Computed values

| formula | symmetry | functional | result |
|---|---|---|---|
| orthorhombic GeInLi₃Se₅ | Pna2₁ | r2SCAN meta-GGA | volume of the conventional unit cell (Z = 4) 997.2 Å³ |
| Hf5Sc2N3 | R-3m | r2SCAN meta-GGA | volume of the unit cell (hexagonal axes, 30 atoms) 488.9 Å³ |
| monoclinic AsClSe | P2₁/c | r²SCAN+D4 | unit-cell volume 320.8 Å³; number of formula units Z 4 |
| rhombohedral BiO₆Y₃ | R3̄ | DFT (PBEsol) | unit cell volume (hexagonal axes, Z = 6) 917.8 Å³ |
| Sn2SiC | P3m1 | DFT (PBEsol) | unit cell volume 151.9 Å³; number of atoms in the cell 8 |
| tetragonal CoNb₂ | I4/mcm | r2SCAN meta-GGA | volume of the unit cell (12 atoms) 184.7 Å³ |
| orthorhombic Ag₂Br₂F | Pnma | r2SCAN meta-GGA | volume of the unit cell 447.4 Å³; number of atoms in the cell 20; volume per atom 22.37 Å³ |
| hexagonal AlOSc₃ | P6₃/mmc | MACE-MPA-0 (machine-learned potential) | volume of the unit cell 173.0 Å³; number of formula units Z 2; volume per atom 17.30 Å³ |
| Mg2AuIn | P4/mmm | optB88-vdW | conventional cell volume 81.32 Å³; number of atoms in the cell 4; volume per atom 20.33 Å³ |
| NbRhSb | P63mc | r2SCAN meta-GGA | unit-cell volume 351.5 Å³; number of atoms in the cell 18 |
| orthorhombic bismuth tungstate | Aea2 | HSE06 hybrid DFT | unit cell volume 508.1 Å³; number of formula units Z 4 |
| PbScHf3Ta2Sb3S18 | P321 | r2SCAN meta-GGA | unit cell volume 764.4 Å³; number of atoms in the cell 28 |
| orthorhombic cesium uranate | Cmmm | r²SCAN+rVV10 | volume of the unit cell 295.8 Å³; number of atoms in the cell 14; volume per atom 21.13 Å³ |
| rhombohedral S₃Se₃Sn₂Ti | R3 | rev-vdW-DF2 | unit cell volume (hexagonal axes, 27 atoms) 641.1 Å³; volume per atom 23.74 Å³ |
| orthorhombic CdSb₂ | Pna2₁ | rev-vdW-DF2 | volume of the unit cell (12 atoms) 449.1 Å³; volume per atom 37.42 Å³ |
| Ge5SSe2Te2 | R-3m | DFT (PBEsol) | volume of the conventional unit cell (hexagonal axes, 30 atoms) 678.3 Å³ |
| hexagonal CrMgZn₄ | P6₃mc | DFT (PBE) | volume of the conventional unit cell (12 atoms) 187.2 Å³; volume per atom 15.60 Å³ |
| rhombohedral BiGe₂S₅Sc | R3m | rev-vdW-DF2 | conventional cell volume (hexagonal axes) 609.9 Å³; number of formula units Z 3 |
| tetragonal K₄PdSn₄ | P4₂/nmc | DFT (PBE) | unit-cell volume (Z = 2) 669.6 Å³ |
| hexagonal CaNi₃Ru₂ | P6/mmm | r2SCAN meta-GGA | unit-cell volume 90.21 Å³; number of formula units Z 1 |
| NbAlCo | P63/mmc | SevenNet-l3i5 (machine-learned potential) | volume of the unit cell (Z = 2) 87.43 Å³ |
| monoclinic CdHgMgO₄Zn | Cm | DFT (PBEsol) | unit cell volume 224.3 Å³; number of formula units Z 2 |
| tetragonal Mo₄Nb₃Ta | P4/mmm | r2SCAN meta-GGA | cell volume V 133.4 Å³; number of formula units Z 1 |
| monoclinic lead dioxide | C2/m | PET-MAD-S 1.6 (machine-learned potential) | volume of the conventional unit cell (Z = 6) 263.6 Å³ |